Task: estimate the PBEsol on HSE06 bands + SOC result for delafossite AgInO2 in R-3m.
Answer: mobility of holes parallel to the basal plane at room temperature 18.73 cm²/Vs, out-of-plane (c-axis) hole mobility at room temperature 14.31 cm²/Vs, mean mobility of holes parallel to the strained plane at room temperature 18.73 cm²/Vs and hole mobility μh normal to the plane of strain at room temperature 14.31 cm²/Vs

Q: What does PBEsol on HSE06 bands + SOC give for wurtzite AlN in P63mc?
A: The mobility of holes parallel to the basal plane at room temperature is 26.29 cm²/Vs, the out-of-plane (c-axis) hole mobility at room temperature is 154.5 cm²/Vs, the longitudinal hole mobility μh (along the stress, T = 300 K) is 26.29 cm²/Vs and the mean hole mobility transverse to the applied stress at room temperature is 90.40 cm²/Vs.
When it is measured, the hole mobility is 14 cm²/(V s) (wurtzite, highest value) and the hole mobility is 14 cm²/(V s) (298 K).